DFT results

When rhombohedral Hg₃Zn₂STe₄ (R3m) is calculated with r2SCAN+rVV10, the volume of the unit cell (hexagonal axes) is 906.1 Å³, the number of formula units Z is 3 and the volume per atom is 30.20 Å³.
We ran MACE-MPA-0 (machine-learned potential) on orthorhombic YPb₂TaO₆ (Pmm2) and found that its unit-cell volume (Z = 1) is 161.9 Å³.
We ran DFT-r2SCAN on fergusonite LaNbO₄ and found that its unit cell volume (24 atoms) is 335.8 Å³.
We ran DFT-r2SCAN on orthorhombic HfPd₂Zn (Pmmn) and found that its volume of the conventional unit cell is 126.5 Å³ and its number of formula units Z is 2.